Crystal & Space group & Method & Result & measured \\
\hline
K$_{3}$As$_{4}$OBr$_{2}$Cl$_{4}$F$_{7}$ & #1 & HSE06 hybrid DFT & electronic dielectric constant 2.41; lowest optical phonon frequency at Γ 22 cm^-1; highest zone-centre vibrational frequency including the LO shift 801 cm^-1 & - \\
Bi3AlS6 & Cmc21 & r²SCAN and r²SCAN+rVV10 & electronic dielectric constant 10.6; ionic dielectric constant 50.6; refractive index 3.25; birefringence Δn 0.088; R (below E$_{g}$) 0.281; electronic polarizability volume 44.3 Å³ per formula unit & - \\
K$_{3}$AsS$_{3}$ & #198 & HSE06 hybrid DFT & electronic dielectric constant 3.40; refractive index 1.84; birefringence Δn 0.000; R (below E$_{g}$) 0.088; electronic polarizability volume 21.3 Å³ per formula unit & - \\
hexagonal Na$_{3}$Sb & - & HSE06 hybrid DFT & electronic dielectric constant 7.31; refractive index 2.70; birefringence Δn 0.045; R (below E$_{g}$) 0.212; electronic polarizability volume 18.6 Å³ per formula unit & - \\
InV2O6 & P-1 & r²SCAN+U and HSE06 & electronic dielectric constant 5.36; ionic dielectric constant 17.1; refractive index 2.31; birefringence Δn 0.299; R (below E$_{g}$) 0.157; electronic polarizability volume 14.6 Å³ per formula unit & - \\
Ti$_{2}$CaSrN$_{4}$ & #99 & HSE06 hybrid DFT & electronic dielectric constant 6.57; refractive index 2.56; birefringence Δn 0.071; R (below E$_{g}$) 0.193; electronic polarizability volume 17.3 Å³ per formula unit & - \\
Na3OCl & Pm-3m & HSE06 hybrid DFT & electronic dielectric constant 2.56; refractive index 1.60; birefringence Δn 0.000; R (below E$_{g}$) 0.053; electronic polarizability volume 7.27 Å³ per formula unit & - \\
Rb$_{2}$TeSe$_{2}$ & #36 & HSE06 hybrid DFT & electronic dielectric constant 5.73; refractive index 2.39; birefringence Δn 0.820; R (below E$_{g}$) 0.169; electronic polarizability volume 25.2 Å³ per formula unit & - \\
MgV(CO3)2 & R-3 & r²SCAN+U and HSE06 & electronic dielectric constant 2.95; ionic dielectric constant 2.99; refractive index 1.72; birefringence Δn 0.206; R (below E$_{g}$) 0.070; electronic polarizability volume 8.98 Å³ per formula unit & - \\
cubic SnBaO$_{3}$ & - & r2SCAN meta-GGA & electronic dielectric constant 4.35; ionic dielectric constant 14.0; refractive index 2.09; birefringence Δn 0.000; R (below E$_{g}$) 0.124; electronic polarizability volume 8.88 Å³ per formula unit & electronic permittivity 3.3 (cubic perovskite, single crystal), refractive index 2.35 (single crystal, at 355 nm, melt-grown, ellipsometry) \\
Gd$_{2}$CaO$_{4}$ & #62 & r²SCAN and HSE06 & electronic dielectric constant 3.94; ionic dielectric constant 21.7; refractive index 1.99; birefringence Δn 0.045; R (below E$_{g}$) 0.109; electronic polarizability volume 11.7 Å³ per formula unit & - \\
Na2B12H12 & P21/c & HSE06 hybrid DFT & electronic dielectric constant 2.66; refractive index 1.63; birefringence Δn 0.033; R (below E$_{g}$) 0.058; electronic polarizability volume 21.8 Å³ per formula unit & - \\
CdAg$_{4}$Si$_{2}$S$_{7}$ & #9 & HSE06 hybrid DFT & electronic dielectric constant 5.52; refractive index 2.35; birefringence Δn 0.075; R (below E$_{g}$) 0.162; electronic polarizability volume 43.7 Å³ per formula unit & - \\
Lu$_{2}$SrO$_{4}$ & #62 & r2SCAN meta-GGA & electronic dielectric constant 3.93; ionic dielectric constant 13.1; refractive index 1.98; birefringence Δn 0.054; R (below E$_{g}$) 0.109; electronic polarizability volume 11.5 Å³ per formula unit & - \\
NiY$_{2}$F$_{8}$ & #12 & r²SCAN+U and HSE06 & electronic dielectric constant 2.32; ionic dielectric constant 5.54; refractive index 1.52; birefringence Δn 0.047; R (below E$_{g}$) 0.043; electronic polarizability volume 10.4 Å³ per formula unit & - \\
GaVO3 & P21/m & HSE06 hybrid DFT & electronic dielectric constant 3.91; refractive index 1.98; birefringence Δn 0.155; R (below E$_{g}$) 0.108; electronic polarizability volume 6.68 Å³ per formula unit & - \\